Crystal & Symmetry & Functional & Result \\
\hline
La$_8$GeP$_5$ & I$\bar{4}$ & r²SCAN+rVV10 & electrons per atom (filled shells, La 5d) 2.1; electrons per atom (filled shells, La 4f) 0.2; band centre from the Fermi level (filled shells, La 4f) -1.87 eV; electrons per atom (filled shells, Ge 4s) 1.3; band centre from the Fermi level (filled shells, Ge 4s) -7.85 eV; electrons per atom (filled shells, Ge 4p) 2.9 \\
Sr$_8$IrIn$_2$ & C2/m & DFT-r2SCAN & electrons per atom (filled shells, Ir 5d) 8.8; band centre from the Fermi level (filled shells, Ir 5d) -1.67 eV; electrons per atom (filled shells, In 5s) 1.7; band centre from the Fermi level (filled shells, In 5s) -5.05 eV; electrons per atom (filled shells, In 5p) 3.7; band centre from the Fermi level (filled shells, In 5p) -0.91 eV \\
ZrPdPtZn & I$\bar{4}$m2 & DFT-r2SCAN & electrons per atom (filled shells, Zn 3d) 10; band centre from the Fermi level (filled shells, Zn 3d) -7.71 eV \\
Na2LiAlH6 & Fm-3m & DFT-r2SCAN & electrons per atom (filled shells, Al 3p) 2.2; band centre from the valence band top (filled shells, Al 3p) -3.53 eV; electrons per atom (filled shells, H 1s) 1.4; band centre from the valence band top (filled shells, H 1s) -2.78 eV \\
ScNi2Ga & Fm-3m & DFT-r2SCAN & electrons per atom (filled shells, Sc 3d) 2.0; band centre from the Fermi level (filled shells, Sc 3d) -2.57 eV; electrons per atom (filled shells, Ni 3d) 8.9; band centre from the Fermi level (filled shells, Ni 3d) -2.03 eV; electrons per atom (filled shells, Ga 4s) 1.2; band centre from the Fermi level (filled shells, Ga 4s) -7.34 eV \\
Bi$_2$Te & P$\bar{3}$m1 & r²SCAN+rVV10 & electrons per atom (filled shells, Te 5p) 4.3; band centre from the Fermi level (filled shells, Te 5p) -3.16 eV \\
CsRb$_5$H$_6$ & C2/m & r²SCAN+rVV10 & electrons per atom (filled shells, Cs 5p) 6.0; band centre from the valence band top (filled shells, Cs 5p) -8.18 eV; electrons per atom (filled shells, Rb 4p) 6.0; band centre from the valence band top (filled shells, Rb 4p) -10.59 eV; electrons per atom (filled shells, H 1s) 1.6; band centre from the valence band top (filled shells, H 1s) -0.53 eV \\
cubic perovskite CsCaF3 & Pm-3m & DFT-r2SCAN & electrons per atom (filled shells, Cs 5p) 5.9; band centre from the valence band top (filled shells, Cs 5p) -4.29 eV; electrons per atom (filled shells, F 2p) 5.8; band centre from the valence band top (filled shells, F 2p) -0.58 eV \\
MgRh$_3$Al$_2$ & P$\bar{3}$m1 & DFT-r2SCAN & electrons per atom (filled shells, Rh 4d) 8.6; band centre from the Fermi level (filled shells, Rh 4d) -2.65 eV; electrons per atom (filled shells, Al 3p) 2.2; band centre from the Fermi level (filled shells, Al 3p) -3.80 eV \\
La$_3$Rh$_7$Sb$_4$ & C2/m & DFT-r2SCAN & electrons per atom (filled shells, Sb 5s) 1.5; band centre from the Fermi level (filled shells, Sb 5s) -10.27 eV; electrons per atom (filled shells, Sb 5p) 3.3; band centre from the Fermi level (filled shells, Sb 5p) -3.89 eV \\
Rb$_2$CdFeCl$_6$ & C2/m & r²SCAN+U+rVV10 & electrons per atom (filled shells, Cl 3p) 5.7; band centre from the valence band top (filled shells, Cl 3p) -2.28 eV \\
CaPtGe3 & I4mm & DFT-r2SCAN & electrons per atom (filled shells, Pt 5d) 9.0; band centre from the Fermi level (filled shells, Pt 5d) -4.30 eV; electrons per atom (filled shells, Ge 4s) 1.5; band centre from the Fermi level (filled shells, Ge 4s) -8.66 eV; electrons per atom (filled shells, Ge 4p) 2.9; band centre from the Fermi level (filled shells, Ge 4p) -3.82 eV \\
C14H10Au2CuN6 & P21/c & r²SCAN+rVV10 & electrons per atom (filled shells, Cu 3d) 9.3; band centre from the valence band top (filled shells, Cu 3d) -1.90 eV; electrons per atom (filled shells, Au 5d) 9.5; band centre from the valence band top (filled shells, Au 5d) -2.46 eV; electrons per atom (filled shells, C 2p) 2.8; band centre from the valence band top (filled shells, C 2p) -4.59 eV \\
CuMg$_2$(PO$_4$)$_2$ & P$\bar{1}$ & r²SCAN+U & electrons per atom (filled shells, Cu 3d) 9.2; band centre from the valence band top (filled shells, Cu 3d) -3.26 eV; electrons per atom (filled shells, P 3p) 1.0; band centre from the valence band top (filled shells, P 3p) -5.14 eV; electrons per atom (filled shells, O 2p) 5.2; band centre from the valence band top (filled shells, O 2p) -2.89 eV \\
IrSe$_2$ & Pnma & DFT-r2SCAN & electrons per atom (filled shells, Ir 5d) 7.7; band centre from the Fermi level (filled shells, Ir 5d) -3.18 eV; electrons per atom (filled shells, Se 4p) 4.2; band centre from the Fermi level (filled shells, Se 4p) -4.12 eV \\
Ti$_3$Ga$_7$ & C2/m & DFT-r2SCAN & electrons per atom (filled shells, Ti 3d) 3.1; band centre from the Fermi level (filled shells, Ti 3d) -1.87 eV; electrons per atom (filled shells, Ga 4s) 1.0; band centre from the Fermi level (filled shells, Ga 4s) -6.85 eV; electrons per atom (filled shells, Ga 4p) 2.2; band centre from the Fermi level (filled shells, Ga 4p) -4.16 eV \\
LaMn$_6$Sn$_4$Ge$_2$ & P6/mmm & DFT-r2SCAN & electrons per atom (filled shells, Ge 4p) 3.2; band centre from the Fermi level (filled shells, Ge 4p) -3.29 eV \\
RbPuSbO$_6$ & Imma & DFT-r2SCAN & electrons per atom (filled shells, Rb 4p) 6.0; band centre from the valence band top (filled shells, Rb 4p) -9.87 eV; electrons per atom (filled shells, Pu 6d) 1.6; band centre from the valence band top (filled shells, Pu 6d) -3.95 eV; electrons per atom (filled shells, Pu 5f) 4.7; band centre from the valence band top (filled shells, Pu 5f) -2.10 eV \\
C12H7BrCl2O3S & P-1 & r²SCAN+rVV10 & electrons per atom (filled shells, C 2p) 2.8; band centre from the valence band top (filled shells, C 2p) -4.82 eV; electrons per atom (filled shells, H 1s) 0.7; band centre from the valence band top (filled shells, H 1s) -5.82 eV; electrons per atom (filled shells, O 2p) 4.6; band centre from the valence band top (filled shells, O 2p) -4.13 eV \\
LaNiRhGe$_2$ & P4/nmm & DFT-r2SCAN & electrons per atom (filled shells, Rh 4d) 8.3; band centre from the Fermi level (filled shells, Rh 4d) -2.84 eV; electrons per atom (filled shells, Ge 4s) 1.4; band centre from the Fermi level (filled shells, Ge 4s) -8.97 eV; electrons per atom (filled shells, Ge 4p) 2.8; band centre from the Fermi level (filled shells, Ge 4p) -3.34 eV \\
Ca$_6$RuO$_8$ & Fm$\bar{3}$m & DFT-r2SCAN & electrons per atom (filled shells, Ru 4d) 6.0; band centre from the valence band top (filled shells, Ru 4d) -3.90 eV; electrons per atom (filled shells, O 2p) 5.3; band centre from the valence band top (filled shells, O 2p) -3.67 eV \\
Ag$_2$Au$_4$In$_3$ & C2/m & DFT-r2SCAN & electrons per atom (filled shells, Ag 4d) 9.8; band centre from the Fermi level (filled shells, Ag 4d) -4.81 eV; electrons per atom (filled shells, Au 5d) 9.7; band centre from the Fermi level (filled shells, Au 5d) -4.88 eV; electrons per atom (filled shells, In 5s) 1.4; band centre from the Fermi level (filled shells, In 5s) -5.80 eV \\
Cr$_5$Ir$_6$Ga & Immm & DFT-r2SCAN & electrons per atom (filled shells, Cr 3d) 4.9; band centre from the Fermi level (filled shells, Cr 3d) -2.10 eV; electrons per atom (filled shells, Ir 5d) 8.0; band centre from the Fermi level (filled shells, Ir 5d) -3.17 eV; electrons per atom (filled shells, Ga 4s) 1.2; band centre from the Fermi level (filled shells, Ga 4s) -7.54 eV \\
ScCo$_4$Sb$_2$ & P4$_2$/mnm & DFT-r2SCAN & electrons per atom (filled shells, Sc 3d) 2.0; band centre from the Fermi level (filled shells, Sc 3d) -2.28 eV; electrons per atom (filled shells, Co 3d) 7.9; band centre from the Fermi level (filled shells, Co 3d) -2.34 eV; electrons per atom (filled shells, Sb 5s) 1.6; band centre from the Fermi level (filled shells, Sb 5s) -10.75 eV \\
Sm$_3$CuSnS$_7$ & P6$_3$ & DFT-r2SCAN & electrons per atom (filled shells, Sm 5d) 1.8; electrons per atom (filled shells, Cu 3d) 9.7; band centre from the valence band top (filled shells, Cu 3d) -1.66 eV; electrons per atom (filled shells, Sn 5s) 1.2; band centre from the valence band top (filled shells, Sn 5s) -8.69 eV; electrons per atom (filled shells, Sn 5p) 1.9 \\
K$_2$AgI$_4$ & P2$_1$/m & r²SCAN+rVV10 & electrons per atom (filled shells, K 3p) 6.0; band centre from the Fermi level (filled shells, K 3p) -13.38 eV; electrons per atom (filled shells, Ag 4d) 9.9; band centre from the Fermi level (filled shells, Ag 4d) -3.19 eV; electrons per atom (filled shells, I 5p) 5.5; band centre from the Fermi level (filled shells, I 5p) -1.90 eV \\